Calculations on Ga2AsSb [R3m] with PET-MAD-S 1.6 (machine-learned potential) yield a unit cell volume (hexagonal axes) of 619.9 Å³, a number of formula units Z of 6 and a volume per atom of 25.83 Å³.

Calculations on NaYTe₂ [R3̄m] with r²SCAN+rVV10 yield a unit cell volume (hexagonal axes) of 373.8 Å³ and a number of formula units Z of 3.

With CHGNet 0.3.0 (machine-learned potential), we obtain for Ag [Fm3̄m] a unit cell volume of 71.94 Å³, a number of atoms in the cell of 4 and a volume per atom of 17.98 Å³.

With rVV10, we obtain for InCuO [Pma2] a unit cell volume (Z = 4) of 220.3 Å³.

Calculations on V₅Te₄ [C2/m] with r²SCAN yield a unit cell volume of 403.9 Å³ and a number of formula units Z of 2.

With SevenNet-0+D3(BJ) (machine-learned potential), we obtain for α-NaBH4 [F-43m] a unit cell volume of 209.5 Å³ and a number of formula units Z of 4.

Calculations on TiMoAl₆ [P1̄] with EAM (force field) yield a unit cell volume (Z = 1) of 136.0 Å³.

With HISS, we obtain for In₂BiS [P4/mmm] a unit cell volume of 104.9 Å³ and a number of atoms in the cell of 4.

Calculations on BaAuIn3 [I4mm] with optPBE-vdW yield a unit cell volume of 290.9 Å³ and a number of formula units Z of 2.

Calculations on BeCaO₂ [I4̄2d] with MACE-MPA-0 (machine-learned potential) yield a unit cell volume (Z = 4) of 167.2 Å³ and a volume per atom of 10.45 Å³.

Calculations on Mg₄RhPdSi₂ [P6̄m2] with r²SCAN yield a unit cell volume of 134.9 Å³ and a number of formula units Z of 1.

Calculations on A15 Nb₃Au with GGA-PBE yield a unit cell volume (Z = 2) of 143.4 Å³.